Computed values

compound; space group; system; method; remark; result
La3Si2O7Cl3; P2_1, no. 4; -; r2SCAN meta-GGA; signs depend on the cell's orientation; "second-harmonic coefficient (d16) -1.37 pm/V; second-harmonic coefficient (d14) 0.44 pm/V; second-harmonic coefficient (d23) 0.27 pm/V; second-harmonic coefficient (d22) -0.23 pm/V"
BaCaMgAsP; Cmc2_1, no. 36; for T = 300 K; r2SCAN+rVV10; -; "lattice thermal conductivity 2.7 W/(m K); isotopically pure lattice thermal conductivity 2.8 W/(m K); lattice thermal conductivity in 100 nm grains 1.9 W/(m K); lattice thermal diffusivity 1.9 mm²/s; isochoric heat capacity 1.43 MJ/(m³ K); heat capacity weighted anharmonic linewidth percent of frequency 1.5"